Q: What does r2SCAN give for Sr2Au3InAl4 (P-4m2)?
A: The density of states at the Fermi level with spin-orbit coupling is 0.42 per eV per atom.

Q: What does r2SCAN give for Ti₂PtCuGa₂ (P6̄m2, no. 187)?
A: The density of states at the Fermi level with spin-orbit coupling is 0.42 per eV per atom.

Q: What does r2SCAN+rVV10 give for VAt2Cl (Cmcm)?
A: The density of states at the Fermi level with spin-orbit coupling is 0.46 per eV per atom.

Task: estimate the r2SCAN result for Sr₂YRh₄Sb₃ (P4̄m2, no. 115).
Answer: density of states at the Fermi level with spin-orbit coupling 0.48 per eV per atom

Q: What does r2SCAN give for Pd₅AuIn₆ (Cmmm, no. 65)?
A: The density of states at the Fermi level with spin-orbit coupling is 0.31 per eV per atom.

Task: estimate the r2SCAN result for MgPd₃Sn (C2/c, no. 15).
Answer: density of states at the Fermi level with spin-orbit coupling 0.32 per eV per atom

Task: estimate the r2SCAN result for Sc₂CoAuC (P4/mmm, no. 123).
Answer: density of states at the Fermi level with spin-orbit coupling 0.41 per eV per atom

Q: What does r2SCAN give for Ni₄Pt₃ (R3, no. 146)?
A: The density of states at the Fermi level with spin-orbit coupling is 1.16 per eV per atom and the binding energy per atom relative to free atoms (SOC included) is 4.88 eV per atom.

Task: estimate the r2SCAN result for TiTaMoMn (P4mm, no. 99).
Answer: density of states at the Fermi level with spin-orbit coupling 1.02 per eV per atom

Task: estimate the r2SCAN+rVV10 result for TiSnTe₂ (R3̄m, no. 166).
Answer: density of states at the Fermi level with spin-orbit coupling 0.60 per eV per atom

Task: estimate the r2SCAN+rVV10 result for K₄MnNp₃S₈ (R3̄m, no. 166).
Answer: density of states at the Fermi level with spin-orbit coupling 0.18 per eV per atom

Q: What does r2SCAN+rVV10 give for LaY₃Sb₄ (Cmmm, no. 65)?
A: The density of states at the Fermi level with spin-orbit coupling is 0.10 per eV per atom.